When erbium orthotantalate (space group No. 13) is calculated with r2SCAN (remark: 4f levels left out), the energy above the convex hull is 0.0 meV per atom, the crystallographic density Dx is 9.53 g/cm³ and the E_form (SOC) is -3.579 eV atom⁻¹.
When a 2D form of tellurium disulfide (space group No. 5) (2 layers) is calculated with HSE06+BSE, the EB of the lowest-lying direct exciton is 0.774 eV and the energy of the lowest optically active exciton is 2.124 eV.